Crystal & Symmetry & Functional & Result \\
\hline
AuGeNbO₅ & #29 & r2SCAN & volume of the conventional unit cell (Z = 4) 367.4 Å³ \\
Si₇C & #25 & LAK & cell volume V 140.4 Å³; number of atoms in the cell 8 \\
SrRbCsSi₄ & #198 & r2SCAN & unit-cell volume 908.3 Å³; number of atoms in the cell 28 \\
Ta3In & P63/mmc & PET-OMAD-S (machine-learned potential) & unit cell volume (Z = 2) 146.4 Å³ \\